Calculated properties

monoclinic In4SbS8 (Cm) / r²SCAN / modulus of rigidity: 12 GPa / elastic modulus: 30 GPa
KGeBr3 (Pna21) / r²SCAN+rVV10 / V_zz(K): -0.46 ×10²¹ V/m² / EFG asymmetry parameter η at the K site: 0.65 / modulus of the potassium nuclear quadrupole coupling e²Qq/h: 0.665 MHz / position of the highest-frequency peak in the potassium NQR spectrum: 0.356 MHz / V_zz(Ge): -3.77 ×10²¹ V/m² / EFG asymmetry parameter η at the Ge site: 0.34
Zr4In5Al2 (P2/m) / r²SCAN / formation energy: -0.42 eV per atom
triclinic C7H3NF2 (P-1) / r²SCAN+rVV10 / electron effective mass along a direction 14° from [011]: 1.5 m₀ / m_n* at 19° to the bc-plane normal: 6.0 m₀ / electron effective mass along a direction 13° from [01−1]: 9.8 m₀
cubic AlCuF4 (P-43m), under 4 GPa / DFT-LDA (remark: doubtful) / hole eff. mass (directional harmonic avg.): 7.255 m₀
monoclinic PtZrS4 (C2/m) / PET-OMat-S+D3(BJ) (machine-learned potential) / cell volume per atom: 19.7 Å³/atom
tetragonal SnSrO3 (P4/mbm) / r²SCAN / nearest-neighbour Sn–O distance: 2.05 Å / nearest-neighbour Sr–O distance: 2.61 Å
tetragonal IrRuZrSi2 (I-4m2) / GGA-PBEsol / wavenumber of the lowest-lying optical phonon at the Brillouin zone centre (negative if imaginary): 99.55 1/cm / phonon-limited basal-plane resistivity at room temperature: 31.00 uOhm cm / phonon-limited resistivity along the c axis at room temperature: 14.77 uOhm cm / total EPC strength λ: 0.403 / electronic mean free path ℓ at room temperature: 6.251 nm
NbAuAl (P-6m2), Ge substituting for Al, 1 in 12 / HSE / average DOS within approximately ±0.4 eV of the Fermi level: 0.461 states/eV per atom
orthorhombic AlB4N5 (Imm2) / PET-OMat-S+D3(BJ) (machine-learned potential) / G_H: 262.1 GPa / Hill-averaged Young's modulus: 617.6 GPa / ν_VRH: 0.178 / Vickers hardness predicted by an empirical model: 39.58 GPa / polycrystalline P-wave velocity: 13.85 km/s / shear sound speed (polycrystalline): 8.669 km/s
tetragonal PuUBa2O6 (I4/m) / r²SCAN+U / effective mass of electrons: 1.90 m₀
Fm-3m MgO(100) on Fd-3m CoCr2O4(100) / r²SCAN+rVV10 with HSE06 band edges / valence-band edge of MgO above that of CoCr2O4: -0.19 eV / conduction-band edge of MgO above that of CoCr2O4: 2.65 eV